Within DFT-PBEsol, WCo2 (Fd-3m) is found to have an electronic DOS in a window of about ±0.2 eV centered on the Fermi energy of 1.603 states/eV per atom, a spin polarization P close to the Fermi level of -10.59 % and a maximum spin magnetic moment on a single atom of 0.217 μ_B.